First-principles data

At the r²SCAN level, Cu$_{3}$Se$_{4}$ (C2/m, #12) shows a resistivity–mean free path product along the worst axis of 29.8 ×10⁻¹⁶ Ω m².
According to r²SCAN+U+rVV10, Cu2CoBr4 (I-42m) has a splitting between the top valence band and the next same-spin band of 0.00 eV.
At the MACE-MPA-0 (machine-learned potential) level, YbCd$_{2}$Sb$_{2}$ (P-3m1, #164) shows a frequency of the lowest Γ-point optical mode (negative values denote imaginary frequencies) of 44.57 cm^-1.
At the r²SCAN+rVV10 level, C$_{16}$H$_{14}$BrNO$_{4}$ (P2$_{1}$, #4) shows a mean Bader atomic volume of carbon of 9.0 Å³, a mean Bader atomic volume of hydrogen of 6.2 Å³, a mean Bader atomic volume of oxygen of 15.1 Å³, a mean Bader atomic volume of nitrogen of 10.3 Å³ and a mean Bader atomic volume of bromine of 36.1 Å³.